DFT results

- pre-perovskite lead titanium oxide, titanium-on-lead antisite: HSE06 (remark: further charges may be stable) (+1/+2) double donor level above the valence band 2.75 eV, (+1/+2) double donor level below the conduction band 0.77 eV
- SrMn2As2 in I4/mmm, at 0.5 GPa: SevenNet-l3i5 (machine-learned potential) (remark: without LO-TO splitting) highest-frequency Γ mode without LO–TO splitting 221 cm⁻¹
- SrBiO₃ (010)/CaS (100) heterointerface: r2SCAN+rVV10 with HSE06 band edges Ev(SrBiO₃) - Ev(CaS) 0.116 eV, Ec(SrBiO₃) - Ec(CaS) -2.19 eV
- Al₀.₃₇₅Ga₀.₆₂₅P₀.₆₈₇₅Sb₀.₃₁₂₅/Ge heterojunction, strained to Ge (110): HSE06 + SOC (remark: this method failed a lab check: barrier for electrons) Ec(Ge) - Ec(Al₀.₃₇₅Ga₀.₆₂₅P₀.₆₈₇₅Sb₀.₃₁₂₅) -0.201 eV
- Mg1 Mn8 O30 Si10 in P1: r2SCAN+U average volume per atom 12 Å3/atom
- Cu1 Hf4 N2 in Cmcm: r2SCAN average interband contribution to Im(ε) in the 800–2500 nm range 26
- Mo1 Ni1 P1 in P6̄2m, neutral nickel vacancy defect, under nickel-rich conditions: r2SCAN defect formation energy 0.8 eV
- La1 O1 S1 in Cmce: r2SCAN S–S nearest-neighbor distance 2.10 Å, shortest La–O bond length 2.39 Å
- Ir1 La2 Zn2 in C2/m: r2SCAN ρ × λ (worst axis) 27.5 ×10⁻¹⁶ Ω m²
- S3 Se1 Zn4 in P6₃mc, bromine atom occupying a selenium lattice site, substituted fraction x = 1/6: r2SCAN+rVV10 substitution energy 1.9 eV
- InSb₀.₃₇₅As₀.₆₂₅/In₀.₉₃₇₅Ga₀.₀₆₂₅As₀.₅Sb₀.₅ heterojunction, strained to In₀.₆₂₅Ga₀.₃₇₅Sb (001): HSE06 + SOC (remark: a layer has next to no gap) Ec(In₀.₉₃₇₅Ga₀.₀₆₂₅As₀.₅Sb₀.₅) - Ec(InAs₀.₆₂₅Sb₀.₃₇₅) 0.111 eV, Ev(InAs₀.₆₂₅Sb₀.₃₇₅) - Ev(In₀.₉₃₇₅Ga₀.₀₆₂₅As₀.₅Sb₀.₅) -0.011 eV, theoretical bandgap of InSb0.375As0.625 -0.144 eV, theoretical bandgap of In₀.₉₃₇₅Ga₀.₀₆₂₅As₀.₅Sb₀.₅ -0.044 eV
- Ag2 Ca1 S4 Sn1 in I4̄2m: r2SCAN+rVV10 and r2SCAN average longitudinal optical (LO) phonon energy 35 meV
- Hf1 O8 Zr3 in Pmm2, shear strain of +4.5% between the [100] and [010] directions: PBEsol E_strain 12.12 meV per atom, shear stress τ 7.796 GPa
- In3 Ru1 in P4₂/mnm, absolute temperature 600 K: r2SCAN κL,a 2.0 W/m·K, phonon thermal conductivity along b 2.0 W/m·K, lattice thermal conductivity along the c axis 1.7 W/m·K
- B3 Ru2 Sc1 in Cmcm: PBEsol average volume per atom 10 Å3/atom
- zinc succinate in C2: r2SCAN (remark: signs depend on the cell's orientation) piezoelectric stress coefficient e34 0.12 C/m², piezoelectric stress coefficient e36 0.09 C/m²
- Sb2Te2S in R-3m: a fit to the RPA's screening (on r2SCAN's bands) range-separation parameter μ 1.18 Å⁻¹
- Cu1 Ge2 La1 Zn1 in I4̄m2: r2SCAN ρ × λ (worst axis) 23.9 ×10⁻¹⁶ Ω m²
- Ba10(PO4)6S in P-3: G0W0 from r2SCAN, before the exciton theoretical fundamental gap from G0W0 without electron–hole interaction 5.23 eV
- Ba2Cu2In in C2/c: r2SCAN colour parameter L* 81, CIELAB a* 1, CIE b* 13, chroma (C*ab) 13
- calcium wolframate in I4₁/a: r2SCAN with HSE06 band edges (remark: only lower bounds) p-type Fermi-level pinning energy relative to the valence band maximum 1.36 eV, n-type doping limit (E_CBM − EF) 0.56 eV
- Mn2CoAl in F-43m, +1% uniaxial strain along [001], other dimensions held: mBJ theoretical E_gap 0.0 eV
- Cl6 Mn1 Tl1 V1 in C2: r2SCAN+U+rVV10 m(Mn) 4.48 μB, m(V) 1.77 μB
- TlCuPSe3 in P21/c: r2SCAN C46 -5.2 GPa
- TaNbCu3Al3 in P4mm, -1.5% biaxial strain in the (001) plane: r2SCAN lowest zone-centre optic mode frequency (negative when imaginary) 113.5 cm⁻¹
- Sc2Te3 in Fddd: HSE06 + SOC undoped thermopower at 300 K with ∇T along a 26 μV/K, undoped thermopower at 600 K with ∇T along a -4 μV/K, undoped thermopower at 900 K with ∇T along a -12 μV/K, Sb (undoped, 300 K) 52 μV/K, Sb (undoped, 600 K) 18 μV/K, Sb (undoped, 900 K) 7 μV/K
- In3 Pt2 in P3̄m1, thallium atom occupying an indium lattice site (11-fold site), substituted fraction x = 1/18: PET-MAD-S 1.6 (machine-learned potential) substitution energy 0.9 eV
- Ni1 Pt3 in P4/mmm, -0.8% axial strain in the [001] direction: r2SCAN magnetization M 0.5 μ_B/atom
- Mo1 Ti1 V4 in P2₁/m: r2SCAN heat of formation 0.0 eV/atom
- Au1 Ni1 Y2 in P2₁/m: r2SCAN density of states at the Fermi level 0.61 per eV per atom
- Ag2 Mg3 Ni1 in P4/mmm: r2SCAN density of states at the Fermi level 0.38 per eV per atom
- Au1 Ni1 Sn1 in P6₃/mmc: r2SCAN+rVV10 calculated density 12.82 g/cm^3, energy relative to competing phases 193 meV per atom, cohesive energy 4.00 eV/atom, D(EF) 0.30 per eV per atom